First-principles data

- TlPbO3 (R-3, #148): r2SCAN meta-GGA unit cell volume (hexagonal axes) 455.1 Å³, number of formula units Z 6, volume per atom 15.17 Å³
- ordered Na0.25Li0.75VO3 (C2, #5): DFT (PBEsol) unit cell volume (40 atoms) 519.8 Å³
- MgPb4Te3SSe (Cm, #8): HSE06 hybrid DFT unit cell volume 605.3 Å³, number of formula units Z 2, volume per atom 30.26 Å³
- Al2SiSe (I-42d): rSCAN unit-cell volume 374.0 Å³, number of formula units Z 4
- chalcopyrite CuGaSe2 (I-42d): PET-OMAD-S (machine-learned potential) unit-cell volume 343.7 Å³, number of atoms in the cell 16, volume per atom 21.48 Å³
- Li2CuInAs2 (I-42d, #122): r2SCAN+rVV10 volume of the conventional unit cell 434.9 Å³, number of atoms in the cell 24
- Ba2ScRuO6 (Fm-3m, #225): rMS-RPBEl (remark: not the ground state) volume of the conventional unit cell 555.2 Å³, number of formula units Z 4, volume per atom 13.88 Å³
- TaZn2 (I4/mmm, #139): rVV10 volume of the unit cell (Z = 2) 94.96 Å³
- In2PbGeI4Br2 (Cm, #8): DFT (PBEsol) conventional cell volume (Z = 2) 735.0 Å³
- Zr2TeSe (Imma): SevenNet-l3i5 (machine-learned potential) unit cell volume 416.6 Å³, number of formula units Z 4, volume per atom 26.04 Å³
- CaV4O8 (R-3m): CHGNet 0.3.0 (machine-learned potential) conventional cell volume (hexagonal axes, 39 atoms) 520.9 Å³
- Cs2Al2Si3O10 (Fdd2, #43): r2SCAN meta-GGA unit-cell volume 2234 Å³, number of atoms in the cell 136